Computed values

compound & symmetry & case & functional & remark & result \\
\hline
yttrium bismuth selenide YBiSe$_{3}$ & P2$_{1}$/m, no. 11 & substitutional magnesium impurity at the yttrium site, growth conditions most conducive to defect formation & r2SCAN+rVV10 with HSE06 band edges & - & formation energy with Fermi level in mid gap 0.26 eV \\
Bi$_{3}$B$_{5}$O$_{12}$ & Pnma, no. 62 & substitutional beryllium impurity at the boron site, Wyckoff position 4c at (0.44, 0.25, 0.61), growth conditions giving the defect its lowest formation energy & r2SCAN+rVV10 with HSE06 band edges & further charges may be stable & formation energy with Fermi level at valence band top (charge 0) 0.98 eV; formation energy with Fermi level at valence band top (charge -1) 2.29 eV \\
Ac2PtN2 & I4/mmm & - & HSE & - & theoretical least direct gap 0.39 eV; theoretical band gap with spin-orbit coupling 0.35 eV; theoretical least direct gap with spin-orbit coupling 0.35 eV \\
calcium iridate & R$\bar{3}$, no. 148 & - & r²SCAN & - & elastic constant (C11) 238 GPa; elastic constant (C12) 176 GPa; elastic constant (C13) 103 GPa; elastic constant (C33) 178 GPa; elastic constant (C44) 59.7 GPa; elastic constant (C14) 5.0 GPa \\
PSeCl$_{9}$ & Ima2, no. 46 & - & r2SCAN+rVV10 & - & electrons per atom (filled shells, P 3p) 1.8; electrons per atom (filled shells, Se 4p) 3.0; electrons per atom (filled shells, Cl 3p) 5.2; band centre from the valence band top (filled shells, Cl 3p) -2.62 eV \\
barium magnesium silicide BaMg$_{5}$Si$_{3}$ & Cmcm, no. 63 & - & r2SCAN + spin-orbit coupling & The undoped crystal's own electrons and holes change the coefficient by 10 μV/K or more up to 10¹⁹ per cm³ at 300 K, up to 10²⁰ at 600 K and up to 10²⁰ at 900 K, and the second set's often at heavier doping and lower temperature too. Those values, of which some even have their sign reversed, hang on the overlap, and on giving electrons and holes the same relaxation time. r2SCAN can close a real gap. HSE06 gives these bands a gap of 0.07 eV & undoped conductivity over relaxation time (a, 300 K) 2.5 ×10¹⁸ per Ω m s; undoped conductivity over relaxation time (a, 600 K) 8.0 ×10¹⁸ per Ω m s; undoped conductivity over relaxation time (a, 900 K) 16 ×10¹⁸ per Ω m s; undoped conductivity over relaxation time (b, 300 K) 4.9 ×10¹⁸ per Ω m s; undoped conductivity over relaxation time (b, 600 K) 11 ×10¹⁸ per Ω m s; undoped conductivity over relaxation time (b, 900 K) 18 ×10¹⁸ per Ω m s \\
BiICl$_{4}$ & C2/c, no. 15 & - & r2SCAN+D4 & - & barrier to sliding 1.73 meV/Å² \\
CrV$_{2}$Te$_{3}$Se & Cm, no. 8 & - & r²SCAN & - & theoretical band gap 0.00 eV \\